Calculated properties

PET-OMat-S (machine-learned potential) predicts that tetragonal WOS [P4/nmm] has a volume of the conventional unit cell of 104.7 Å³, a number of formula units Z of 2 and a volume per atom of 17.45 Å³.